First-principles data

tetragonal MgZn$_3$Se$_4$ in #121, Li substituting for Zn, crystallographic site 4d, (x, y, z) = (0, 0.5, 0.25) by r²SCAN with HSE06 band edges (remark: further charges may be stable) -> transition level ε(0/−) measured from the VBM 0.22 eV, transition level ε(0/−) measured down from the CBM 2.45 eV
monoclinic Ba$_2$Ru$_2$Ge$_2$N in #12 by r2SCAN meta-GGA -> wavelength of the dip in reflectivity 520 nm, reflectance R(λ$_{dip}$) 39 %
tetragonal Fr$_2$ZnH$_4$ in #139 by r2SCAN meta-GGA (remark: without LO-TO splitting) -> ω$_{max}$(Γ) 1327 1/cm
inverse spinel NiGa$_2$O$_4$ in #74 by r²SCAN+U -> total magnetic moment per atom 0.0 Bohr magnetons per atom
BaGa4O7 in Pmn21 by r2SCAN meta-GGA -> hull distance 37 meV/atom, cohesive energy (E$_{coh}$) 5.05 eV/atom, mass density 5.13 g/cm³
h-ZrRuP in P-62m by AM05 -> density of states within about 0.2 eV of the Fermi energy 0.629 states/eV per atom
Mn3AsPo2 in I4/mmm by r²SCANh -> r²SCANh bandgap E$_g$ 1.06 eV, difference between the direct and fundamental band gaps (r2SCANh) 0.02 eV
Tl3La2NdTe6 in C2/m by r²SCAN+rVV10 shifted to the HSE06 gap (remark: 4f levels left out) -> calculated absorption onset relative to the band gap 1.23 eV, direct optical absorption onset E$_{onset}$ at 10 μm⁻¹ 2.98 eV, α$_{direct}$ at λ = 589 nm 0.0081 per μm, limiting efficiency of a 0.5-micrometre-thick solar cell based on the direct absorption spectrum 5.7 %
monoclinic SrLaMnFeO$_6$ in #8 by r²SCAN+U shifted to the HSE06 gap -> refractive index n for 589 nm light polarised nearly normal to the b–c plane 2.63, b-axis refractive index at 589 nm 2.64, index of refraction at 589 nm for light polarized 6° from the c-axis 2.66
AgCd2AlO4 in I-42m, Sr on Ag's site, in equilibrium with the phases into which the crystal would decompose by r²SCAN with HSE06 band edges -> formation energy (charge +1, Fermi level at VBM) -0.67 eV, formation energy (charge 0, Fermi level at VBM) 0.67 eV
cubic NaSrHgBi in #216, (001) in-plane biaxial strain of -1.5% by HSE03 -> calculated E$_g$ (direct) 0.497 eV
triclinic La$_3$(BO$_3$)S$_3$ in #2 by r2SCAN meta-GGA -> hull distance 0.0 meV/atom, cohesive energy (E$_{coh}$) 6.47 eV/atom, mass density 4.94 g/cm³
monoclinic RbKVSe$_2$S in #12 by r²SCAN+rVV10 -> electric field gradient (EFG) V$_{zz}$ at sulfur nuclei -1.97 ×10²¹ V/m², electric field gradient asymmetry η at the sulfur nucleus 0.39, absolute value of eQV_zz/h at the sulfur nucleus 3.31 MHz, max. NQR freq. (S) 1.69 MHz
Y8PtAs3Se4 in R-3m by r2SCAN meta-GGA -> bulk modulus B 75 GPa
tetragonal MgCu$_2$SiTe$_4$ in #121 by GGA-PBEsol -> elastic constant C$_{13}$ 44.71 GPa, elastic constant C$_{33}$ 69.04 GPa, elastic constant C$_{44}$ 28.19 GPa, VRH Poisson's ratio 0.329, longitudinal wave speed c$_L$ in a polycrystal 3.947 km s⁻¹, transverse acoustic velocity v$_T$ in polycrystalline form 1.995 km s⁻¹
rhombohedral Hf$_2$MoAl$_3$ in #166 by r2SCAN meta-GGA (remark: metallic, and in good metals electrons carry most of the heat) -> electronic thermal conductivity LσT at 300 K (Wiedemann–Franz) 21 W m-1 K-1, B/G ratio 1.47, compressional wave velocity 5.76 km s⁻¹, transverse elastic wave velocity v$_t$ 3.44 km s⁻¹, average acoustic velocity 3.80 km s⁻¹, θ$_D$ 437 K, minimum lattice thermal conductivity 1.0 W m-1 K-1